{"compound": "V2Ni3", "space_group": "I4/mmm, #139", "method": "DFT (r2SCAN)", "cell volume V (10 atoms) [Å³]": 113.3}
{"compound": "Cr3B2", "space_group": "P4/mbm, #127", "method": "DFT-PBEsol", "cell volume V [Å³]": 86.96, "number of formula units Z": 2}
{"compound": "PbNbAsO6", "space_group": "P312", "method": "DFT-PBE", "cell volume (Z = 1) [Å³]": 127.4}
{"compound": "ScAu6Bi", "space_group": "P4/mmm", "method": "DFT-PBEsol", "unit-cell volume (8 atoms) [Å³]": 150.7}